formula, symmetry, theory, result, observed
AgO, P4₂/mmc, PBEsol, lowest optical phonon at the zone centre (negative if imaginary) 117.6 cm⁻¹; mean linear thermal expansion coefficient at 300 K 3.030 10⁻⁶/K; mean Grüneisen parameter at 300 K 0.407; heat capacity at constant pressure at 300 K 43.88 J/(mol K); entropy at 298.15 K 58.26 J/(mol K), Ag2O2 (P21/c): standard entropy = 28 cal/(mol K) (298 K); AgO (P21/c): heat capacity = 44 J/(mol K) (298 K)
MgHgSi₂As₄, I-4, PBEsol, lowest optical phonon at the zone centre (negative if imaginary) 40.73 cm⁻¹; mean linear thermal expansion coefficient at 300 K 4.378 10⁻⁶/K; mean Grüneisen parameter at 300 K 0.537; heat capacity at constant pressure at 300 K 180.80 J/(mol K); entropy at 298.15 K 263.92 J/(mol K), -
Sr3PCl3, Pm-3m, PBEsol, lowest optical phonon at the zone centre (negative if imaginary) 57.79 cm⁻¹; mean electronic relative permittivity 4.429; mean linear thermal expansion coefficient at 300 K 12.13 10⁻⁶/K; mean Grüneisen parameter at 300 K 1.032; heat capacity at constant pressure at 300 K 169.40 J/(mol K); entropy at 298.15 K 276.22 J/(mol K), -
MoSi2-type FeAl₂, -, r2SCAN, lowest optical phonon at the zone centre (negative if imaginary) 278.1 cm⁻¹; mean linear thermal expansion coefficient at 300 K 8.360 10⁻⁶/K; thermal expansion coefficient across the c axis at 300 K 8.232 10⁻⁶/K; thermal expansion coefficient along the c axis at 300 K 8.617 10⁻⁶/K; mean Grüneisen parameter at 300 K 1.486; heat capacity at constant pressure at 300 K 63.06 J/(mol K), FeAl2 (phase not stated): linear thermal expansion coefficient = 11.2 10⁻⁶/K (293 K)